Calculated properties

compound & space group & case & theory & result \\
\hline
Y8C3O & R-3m & - & r2SCAN+rVV10 & mean Bader charge (Y) 1.38 e; mean Bader charge (C) -2.41 e; mean Bader charge (O) -1.58 e \\
Na5PuS5 & C2/m & - & r²SCAN & formation energy -1.39 eV per atom \\
brownmillerite dicalcium aluminate & - & - & HSE06 & least vertical distance from the electrons' band to the next, near its edge, in HSE06, up to 5 eV 1.98 eV \\
Rb2AgAuBr6 & I4/mmm & - & r2SCAN+rVV10 & electron density of states mass 1.9 m_e; effective density of conduction states at 300 K 6.6e+19 per cm³; distance to the next conduction band 2.85 eV; hole mass 0.33 m_e; hole density of states mass 0.93 m_e; effective density of valence states at 300 K 2.3e+19 per cm³ \\
Fm-3m KF (100)/P-31m SrSb2O6 (10-12) junction & - & - & r2SCAN+rVV10 with HSE06 band edges & valence offset (film less substrate) -1.37 eV; conduction offset (film less substrate) 2.18 eV \\
CsRb3Mg2Sn2 & Pm & - & HSE06 & calculated band gap 0.49 eV \\
BiS2Sc & P1, #1 & - & r2SCAN+rVV10 & volume 25.1 Å³ per atom \\
CuZnZr & Immm, #71 & - & r²SCAN & mean Bader charge (Zr) 1.23 e; mean Bader charge (Cu) -0.72 e; mean Bader charge (Zn) -0.51 e \\
GeTe6Ti & C2/m, #12 & N_Te, 4i site at (0.37, 0, 0.54), under the growth conditions most favorable for the defect & r2SCAN+rVV10 with HSE06 band edges & formation energy with Fermi level in mid gap 2.55 eV \\
AuCa2NNi & P4/mmm, #123 & - & r²SCAN & field gradient Vzz (Ca) -5.49 ×10²¹ V/m²; field gradient's asymmetry (Ca) 0.10; quadrupole coupling size (Ca) 5.42 MHz; highest NQR line (Ca) 1.16 MHz; field gradient Vzz (Ni) -2.21 ×10²¹ V/m²; field gradient's asymmetry (Ni) 0.00 \\
NbFeRuAl & P4/nmm & (100) surface, no spin & r²SCAN & work function 4.50 eV \\
NaSc6N2 & P3 & - & r²SCAN & formation energy -0.90 eV per atom \\
AlIn2O6Sc & R3, #146 & temp. 300 K & r²SCAN & lattice thermal conductivity within one 100 nm grain (a) 5.5 W/(m K); lattice thermal conductivity within one 100 nm grain (b) 5.5 W/(m K); lattice thermal conductivity within one 100 nm grain (c) 5.8 W/(m K) \\
Pt9ZnZr2 & P4/mmm, #123 & - & r²SCAN & colour CIELAB (L*) 82; colour CIELAB (a*) -1; colour CIELAB (b*) 0.00; colour CIELAB (C*) 1 \\
Pd15InBi4 & P4/mmm & - & r²SCAN & electrons per atom (filled shells, Pd 4d) 9.3; band centre from the Fermi level (filled shells, Pd 4d) -2.93 eV; electrons per atom (filled shells, In 5s) 1.2; band centre from the Fermi level (filled shells, In 5s) -6.10 eV; electrons per atom (filled shells, In 5p) 1.9; band centre from the Fermi level (filled shells, In 5p) -3.96 eV \\
Ag2F2Pb2SeTe & P4mm, #99 & - & AM05 & bulk modulus 65 GPa \\